r2SCAN+rVV10 gives Cs3K2TlBr6 (C2/m) a hole effective mass along the c axis of 2.2 m₀ and a hole effective mass along the b axis of 2.3 m₀. r2SCAN meta-GGA predicts that monoclinic PrMo₂SbO₉ (C2/c) has a hole effective mass m$_h$* at 18° from [001] of 5.8 m₀, a hole effective mass at 18 degrees from the direction perpendicular to the bc plane of 20 m₀ and a hole effective mass along the b axis of 40 m₀. r2SCAN+U gives FeMgO$_4$Ti (P4$_1$, tetragonal) a hole effective mass along the c axis of 19 m₀. r2SCAN meta-GGA gives thallous chlorate (TlClO$_3$) (R3m, rhombohedral) a hole effective mass in the ab plane of 6.6 m₀ and a hole effective mass along the c axis of 2.4 m₀. r2SCAN meta-GGA gives LiZn2InS4 (I-42m) a hole effective mass in the ab plane of 0.93 m₀ and a hole effective mass along the c axis of 0.97 m₀. r2SCAN+rVV10 gives LiBa2AsO (P21/m) a hole effective mass along the b axis of 0.25 m₀, a hole effective mass m$_h$* at 2° from [001] of 2.4 m₀ and a hole effective mass at 2 degrees from the direction perpendicular to the bc plane of 15 m₀. r2SCAN meta-GGA gives Cu3O2F2 (P21/c) a hole effective mass along the b axis of 2.5 m₀, a hole effective mass at 15 degrees from the direction perpendicular to the bc plane of 2.7 m₀ and a hole effective mass m$_h$* at 15° from [001] of 9.4 m₀. r2SCAN meta-GGA predicts that Li$_2$NpPbS$_4$ (P2/m, monoclinic) has a m$_h$ at 8° to the (001) plane normal of 0.41 m₀, a hole effective mass along the b axis of 1.8 m₀ and a m$_h$* (8° from a) of 2.9 m₀. r2SCAN+rVV10 gives Br$_6$CsLi$_2$Tl (P1, triclinic) an effective mass of holes at an angle of 2° to [110] of 1.7 m₀, a m$_h$ at 3° to the (001) plane normal of 5.2 m₀ and an effective mass of holes at an angle of 2° to [1−10] of 5.9 m₀. r2SCAN meta-GGA predicts that BaSO3 (P21/m) has a hole effective mass m$_h$* at 15° from [001] of 1.4 m₀, a hole effective mass at 15 degrees from the direction perpendicular to the bc plane of 2.5 m₀ and a hole effective mass along the b axis of 7.3 m₀. r2SCAN meta-GGA predicts that CaLi$_4$N$_2$ (I4$_1$/amd, tetragonal) has a hole effective mass in the ab plane of 2.3 m₀. r2SCAN+rVV10 gives (C4H10N2)(C6H6O2) (P-1) a m$_h$* (8° from a) of 3.5 m₀ and a hole effective mass at 9° from the normal to the ac plane of 14 m₀. r2SCAN+U gives Ag$_2$CoF$_6$Mg (P2$_1$/c, monoclinic) a hole effective mass along a of 16 m₀. r2SCAN+rVV10 gives ordered MgTe$_{0.5}$Se$_{0.5}$ (P3m1, trigonal) a hole effective mass in the ab plane of 0.81 m₀ and a hole effective mass along the c axis of 10 m₀. r2SCAN meta-GGA predicts that CuAl2Cr3Se8 (R3m) has a hole effective mass in the ab plane of 1.0 m₀ and a hole effective mass along the c axis of 2.1 m₀. r2SCAN+U predicts that Ac$_2$CoO$_6$Zn (R-3, rhombohedral) has a hole effective mass in the ab plane of 1.3 m₀ and a hole effective mass along the c axis of 1.1 m₀. r2SCAN+U predicts that Cs$_2$O$_8$P$_2$U (P-3m1, trigonal) has a hole effective mass in the ab plane of 6.5 m₀. r2SCAN meta-GGA predicts that Na$_3$O$_{12}$Pu$_4$ (P-1, triclinic) has an effective mass of holes at an angle of 5° to [101] of 1.7 m₀, an effective mass of holes at an angle of 5° to [011] of 7.1 m₀ and an effective mass of holes at an angle of 6° to [110] of 16 m₀. r2SCAN+U predicts that CrO$_{24}$P$_6$W$_3$ (P1, triclinic) has a hole effective mass at 25° from the normal to the ac plane of 10 m₀, a m$_h$* (13° from a) of 24 m₀ and a m$_h$ at 15° to the (001) plane normal of 33 m₀. r2SCAN+U gives Cr$_2$Ga$_4$O$_9$ (P-3c1, trigonal) a hole effective mass in the ab plane of 4.6 m₀ and a hole effective mass along the c axis of 7.0 m₀. r2SCAN+U+rVV10 gives TiGeO3 (R-3) a hole effective mass in the ab plane of 0.52 m₀ and a hole effective mass along the c axis of 0.87 m₀. r2SCAN meta-GGA gives H$_5$PdRb$_3$ (P4/mbm, tetragonal) a hole effective mass in the ab plane of 1.2 m₀ and a hole effective mass along the c axis of 1.2 m₀. r2SCAN meta-GGA gives CaCe$_2$F$_4$S$_2$ (I4/mmm, tetragonal) a hole effective mass in the ab plane of 2.1 m₀. r2SCAN+rVV10 predicts that Ba3YInS6 (R-3c) has a hole effective mass in the ab plane of 1.8 m₀ and a hole effective mass along the c axis of 1.7 m₀. r2SCAN+rVV10 gives C$_3$H$_5$CuN$_4$S (P2$_1$/c, monoclinic) a hole effective mass along the b axis of 1.8 m₀, a hole effective mass m$_h$* at 4° from [001] of 7.0 m₀ and a hole effective mass at 4 degrees from the direction perpendicular to the bc plane of 46 m₀. r2SCAN+rVV10 predicts that AlKS$_4$ (P-1, triclinic) has a m$_h$* (9° from a) of 1.2 m₀, a hole effective mass at 7° from the normal to the ac plane of 4.7 m₀ and a m$_h$ at 9° to the (001) plane normal of 10 m₀. r2SCAN+rVV10 gives triclinic C₉H₆EuN₃O₇ (#2) an effective mass of holes at an angle of 12° to [01−1] of 4.6 m₀ and an effective mass of holes at an angle of 22° to [111] of 14 m₀. r2SCAN+rVV10 predicts that BiLaS$_3$ (P2$_1$/m, monoclinic) has a hole effective mass along the b axis of 2.4 m₀, a m$_h$* (4° from a) of 3.3 m₀ and a m$_h$ at 4° to the (001) plane normal of 16 m₀. r2SCAN meta-GGA predicts that AgLuO$_8$S$_2$ (P2$_1$/m, monoclinic) has a hole effective mass along the b axis of 1.3 m₀ and a hole effective mass along a of 4.8 m₀. r2SCAN meta-GGA predicts that Ca$_2$MgN$_4$Re (Pmn2$_1$, orthorhombic) has a hole effective mass along a of 1.0 m₀ and a hole effective mass along the c axis of 6.2 m₀. r2SCAN meta-GGA gives Cl$_6$LiMgY (P-31c, trigonal) a hole effective mass in the ab plane of 8.3 m₀ and a hole effective mass along the c axis of 0.86 m₀. r2SCAN+U+rVV10 predicts that Cl$_7$Mo$_3$S (P3m1, trigonal) has a hole effective mass in the ab plane of 1.8 m₀ and a hole effective mass along the c axis of 2.1 m₀.